Computed values

formula, space group, theory, "volume of the unit cell (hexagonal axes, 12 atoms) [Å³]"
Cd2SeTe, R3m, PBE, 395.6